With r2SCAN+rVV10, we obtain for BiIn2O2F5 (Pnma) a conventional cell volume (40 atoms) of 517.2 Å³.
Calculations on TcGe (#198) with DFT (r2SCAN) yield a volume of the unit cell of 116.0 Å³, a number of atoms in the cell of 8 and a volume per atom of 14.50 Å³.
With DFT (PBEsol), we obtain for FeCo$_2$Si (#131) a volume of the conventional unit cell of 170.1 Å³, a number of atoms in the cell of 16 and a volume per atom of 10.63 Å³.
Calculations on GeSi$_3$ (#156) with DFT (r2SCAN) yield a unit cell volume of 82.71 Å³, a number of formula units Z of 1 and a volume per atom of 20.68 Å³.
With DFT (r2SCAN), we obtain for WRb$_2$O$_4$ (#12) a volume of the unit cell (28 atoms) of 572.0 Å³.
Calculations on Ni$_2$PtW (#119) with DFT (PBEsol) yield a volume of the unit cell (8 atoms) of 101.8 Å³.
Calculations on Rh$_2$Si (#62) with DFT (PBE) yield a conventional cell volume (12 atoms) of 161.0 Å³.
With PW91, we obtain for Ga$_4$PAsSb$_2$ (#8) a volume of the unit cell (16 atoms) of 414.0 Å³.